Calculations on Bi1 Cu1 O8 W2 in P-1 with r²SCAN+SOC (remark: The undoped crystal's own electrons and holes change the coefficient by 10 μV/K or more up to 10¹⁸ per cm³ at 600 K and up to 10¹⁹ at 900 K, and the second set's often at heavier doping and lower temperature too. Those values, of which some even have their sign reversed, hang on the gap, and on giving electrons and holes the same relaxation time. r2SCAN usually makes a gap too narrow. HSE06 gives these bands a gap of 1.81 eV; The holes are so heavy that they may hop rather than move in bands, which the calculation assumes) yield an intrinsic carrier conc. (T = 600 K) of 7.5e+16 per cm³ and an intrinsic carrier conc. (T = 900 K) of 2.9e+18 per cm³. With r²SCAN+SOC, we obtain for Ba2 O8 Pt3 in C2/m (remark: The undoped crystal's own electrons and holes change the coefficient by 10 μV/K or more up to 10¹⁸ per cm³ at 900 K, and the second set's often at heavier doping and lower temperature too. Those values hang on the gap, and on giving electrons and holes the same relaxation time. r2SCAN usually makes a gap too narrow. HSE06 gives these bands a gap of 2.56 eV) an intrinsic carrier conc. (T = 600 K) of 5.2e+15 per cm³ and an intrinsic carrier conc. (T = 900 K) of 4.7e+17 per cm³. Calculations on Ba2 S2 Sn1 Te2 in P2₁/m with r²SCAN+SOC (remark: The undoped crystal's own electrons and holes change the coefficient by 10 μV/K or more up to 10¹⁸ per cm³ at 900 K, and the second set's often at heavier doping and lower temperature too. Those values hang on the gap, and on giving electrons and holes the same relaxation time. r2SCAN usually makes a gap too narrow. HSE06 gives these bands a gap of 1.30 eV) yield an intrinsic carrier conc. (T = 600 K) of 4.9e+15 per cm³ and an intrinsic carrier conc. (T = 900 K) of 2e+17 per cm³. Calculations on alpha-Hg₂MoO₄ with r²SCAN+SOC yield an intrinsic carrier conc. (T = 900 K) of 1.8e+15 per cm³. With r²SCAN+SOC, we obtain for Cu1 Sc1 Se4 Zr1 in Imma (remark: The undoped crystal's own electrons and holes change the coefficient by 10 μV/K or more up to 10¹⁹ per cm³ at 300 K, up to 10²⁰ at 600 K and up to 10²⁰ at 900 K, and the second set's often at heavier doping and lower temperature too. Those values, of which some even have their sign reversed, hang on the overlap, and on giving electrons and holes the same relaxation time. r2SCAN can close a real gap. HSE06 gives these bands a gap of 0.31 eV) an intrinsic carrier conc. (T = 300 K) of 1.2e+19 per cm³, an intrinsic carrier conc. (T = 600 K) of 3e+19 per cm³ and an intrinsic carrier conc. (T = 900 K) of 6.2e+19 per cm³. With HSE06+SOC, we obtain for Ag2 Mg1 Se4 Sn1 in I-42m an intrinsic carrier conc. (T = 600 K) of 1.4e+15 per cm³ and an intrinsic carrier conc. (T = 900 K) of 7.7e+16 per cm³. Calculations on Ba3AlSb3 in Cmce with HSE06+SOC yield an intrinsic carrier conc. (T = 600 K) of 2e+16 per cm³ and an intrinsic carrier conc. (T = 900 K) of 6.2e+17 per cm³. Calculations on ZrNI in R-3m with HSE06+SOC yield an intrinsic carrier conc. (T = 600 K) of 2.9e+15 per cm³ and an intrinsic carrier conc. (T = 900 K) of 1.6e+17 per cm³.